Simulation summary

[r²SCAN, harmonic, at constant volume] K-Pd-Au compound K3Pd4Au11 (No. 191), at: L: constant-volume heat capacity at 298 K (r2SCAN, harmonic approximation) = 437 J/(mol K)
[r²SCAN, harmonic, at constant volume] double perovskite Ba2ScNbO6: constant-volume heat capacity at 298 K (r2SCAN, harmonic approximation) = 205 J/(mol K)